Simulation summary

Zn12Sr (space group I4/mmm, tetragonal); r2SCAN; width of the hyperbolic region: 0.00 eV; absorptive part ε2 of the interband dielectric function averaged from 800 to 2500 nm: 58
Cu2YAs2O4Se2 (space group C2/m, monoclinic); r2SCAN; width of the hyperbolic region: 0.71 eV; absorptive part ε2 of the interband dielectric function averaged from 800 to 2500 nm: 2.0